DFT results

CsRbLi4Cl6 [C2/m]
functional: r2SCAN0+SOC
cell volume: 566.0 Å³
number of formula units Z: 2

HfNb2Bi [P4_2/mmc]
functional: r2SCAN+rVV10
unit cell volume: 159.8 Å³
number of formula units Z: 2
volume per atom: 19.97 Å³

ceria (cerium dioxide)
functional: PET-OMat-S (machine-learned potential)
cell volume (12 atoms): 163.1 Å³
volume per atom: 13.59 Å³

Li4CO4 [Cmcm]
functional: r2SCAN
volume of the conventional unit cell: 279.0 Å³
number of formula units Z: 4

YLu3Si4 [Cm]
functional: r2SCAN+SOC
conventional cell volume (16 atoms): 324.2 Å³

yttrium orthoaluminate [R-3c]
functional: PBE
cell volume V (hexagonal axes, Z = 6): 309.5 Å³

Zn4S3Te [Cm]
functional: PBE
unit cell volume: 360.0 Å³
number of formula units Z: 2

Te2SO7 [Pmn2_1]
functional: r2SCAN
volume of the unit cell (20 atoms): 296.0 Å³
volume per atom: 14.80 Å³

Ba2SrI6 [P-62m]
functional: r2SCAN
cell volume V (9 atoms): 368.8 Å³
volume per atom: 40.98 Å³

Li3ClI2 [Imm2]
functional: PET-MAD-S 1.6 (machine-learned potential)
conventional cell volume (12 atoms): 336.7 Å³

C14 HfOs2
functional: r2SCAN
unit cell volume: 197.8 Å³
number of atoms in the cell: 12

high tridymite (silicon dioxide)
functional: Vashishta (force field)
conventional cell volume: 205.7 Å³
number of atoms in the cell: 12
volume per atom: 17.14 Å³

TiTaCu [P4/nmm]
functional: r2SCAN+D3(BJ)
volume of the conventional unit cell (Z = 2): 91.03 Å³
volume per atom: 15.17 Å³

La2Re2Ga2C [C2/m]
functional: r2SCAN
cell volume: 273.1 Å³
number of formula units Z: 2

GaAl4P5 [Cmc2_1]
functional: r2SCAN+rVV10
cell volume (40 atoms): 815.6 Å³

CaNbVO6 [Cm]
functional: PBEsol
cell volume: 231.2 Å³
number of formula units Z: 2

BaIr2As2 [I4/mmm]
functional: HSE06
unit cell volume: 212.2 Å³
number of atoms in the cell: 10

CoNi2RhAl4 [Pmmm]
functional: vdW-DF-C09
volume of the unit cell (8 atoms): 97.62 Å³

Hf4Ti2Os4Au3 [I4/mmm]
functional: r2SCAN
cell volume V (Z = 2): 444.3 Å³

LaTi2PtAl5 [I4mm]
functional: r2SCAN
unit cell volume (18 atoms): 330.7 Å³
volume per atom: 18.37 Å³

FrNiPdF5 [Imma]
functional: r2SCAN+U
volume of the conventional unit cell: 531.8 Å³
number of atoms in the cell: 32

W5Co2Ni5 [C2/m]
functional: PET-OMat-S (machine-learned potential)
unit-cell volume (Z = 2): 309.9 Å³

KIrSe2 [P-3m1]
functional: SevenNet-l3i5 (machine-learned potential)
cell volume: 97.09 Å³
number of formula units Z: 1

Sn6Pb5Si [P1]
functional: r2SCAN+SOC
unit-cell volume: 437.9 Å³
number of formula units Z: 1

Zn2SSe [P3m1]
functional: SevenNet-0 (machine-learned potential)
cell volume V: 263.0 Å³
number of formula units Z: 3

BaSrHgAs2 [P3m1]
functional: PBEsol
volume of the conventional unit cell: 149.9 Å³
number of atoms in the cell: 5

BiGeRuO7 [C222_1]
functional: r2SCAN+rVV10
volume of the unit cell: 1053 Å³
number of formula units Z: 8
volume per atom: 13.16 Å³

Y3AlN4 [Cm]
functional: MACE-MPA-0 (machine-learned potential)
volume of the conventional unit cell: 256.5 Å³
number of formula units Z: 2
volume per atom: 16.03 Å³

CsRb3Au4 [Im-3m]
functional: PET-MAD-S 1.6 (machine-learned potential)
volume of the unit cell: 560.7 Å³
number of atoms in the cell: 16

ReGe2 [C2/m]
functional: r2SCAN
unit cell volume (12 atoms): 193.1 Å³

ZrAu4 [I4/m]
functional: HSEsol+SOC
cell volume V (10 atoms): 173.0 Å³

V2SiO5 [Fddd]
functional: r2SCAN
cell volume (Z = 8): 714.2 Å³